Calculations on ZrSb in No. 198 with r²SCAN yield a cell volume of 182.6 Å³ and a number of atoms in the cell of 8.

With MACE-MPA-0+D3(BJ) (machine-learned potential), we obtain for GaAlP2 in No. 115 a volume of the unit cell (4 atoms) of 80.88 Å³ and a volume per atom of 20.22 Å³.